First-principles data

According to DFT-LDA, barium metasilicate (BaSiO₃) (space group Pm3̄m) (at the lattice parameters of SrSiO₃) has a min. optical phonon freq. at Γ (imag. as negative) of 309.4 1/cm.
According to DFT-LDA, ReNi4 (space group I4/m) has an average DOS within approximately ±0.2 eV of the Fermi level of 0.670 states/eV per atom.
According to HSE06 hybrid DFT, GeSi2 (space group C2/m) has a calculated direct band gap of 1.675 eV.
At the PET-OMat-S (machine-learned potential) level, Ti3Co3Ge2Si (space group P-62m) shows a min. optical phonon freq. at Γ (imag. as negative) of 40.56 1/cm.
According to r²SCAN+rVV10, BaBi3 (space group Cmcm) has a colour parameter L* of 82, an a* of 0.00, a colour coordinate b* of 12 and a chroma (C*ab) of 12.
At the SevenNet-l3i5 (machine-learned potential) level, Hf₃TiC₂Te₂ (space group P3̄m1) shows a min. optical phonon freq. at Γ (imag. as negative) of 20.94 1/cm.
At the HSE06 hybrid DFT level, CaYAsS (space group R3m) (on the lattice of CaYPS) shows a calculated band-gap energy of 0.85 eV.
At the r²SCAN+rVV10 level, C8H14Cl2N10 (space group P-1) shows a density of states effective mass for electrons of 3.2 m0, an effective density of states in the conduction band at 300 K of 1.4e+20 cm^-3, an energy of the next conduction band above the lowest one of 2.03 eV, an effective hole mass of 3.2 m0, a DOS effective mass m*_DOS (holes) of 5.0 m0 and an effective density of states in the valence band at 300 K of 2.8e+20 cm^-3.
According to r²SCAN+rVV10, C15H15FN4O2S2 (space group P-1) has a calculated min. direct gap of 2.84 eV.
According to r2SCAN meta-GGA, CaMn3Ge2 (space group P63/mmc) has a ρλ figure of merit along the worst transport axis of 22.1 ×10⁻¹⁶ Ω m² and a spin polarization of the current of 42 %.
At the MACE-MPA-0 (machine-learned potential) level, AgCd₂GaTe₄ (space group I4̄2m) shows an E_f of -0.40 eV/atom.
According to r²SCAN+U, NaVF₄ (space group P2₁/c) has a Pugh ratio (K/G) of 2.93, a vl of 4.63 km s⁻¹, a shear sound velocity of 2.24 km s⁻¹, a Debye velocity of 2.52 km s⁻¹, a θD of 321 K and a theoretical minimum κL of 0.93 W/(m K).